trigonal Ga2 Mg1 Pt2 Sr1 (#164) / r²SCAN / Mg quadrupolar coupling constant C_Q (absolute value) 4.53 MHz / highest Mg NQR frequency 1.36 MHz / gallium electric field gradient (V_zz) 8.21 ×10²¹ V/m² / Ga-site field-gradient asymmetry parameter 0.00 / Ga quadrupolar coupling constant C_Q (absolute value) 33.9 MHz / highest Ga NQR frequency 17.0 MHz
Na2CdSi2S6 (Cc) / HSE / theoretical band-gap energy 4.10 eV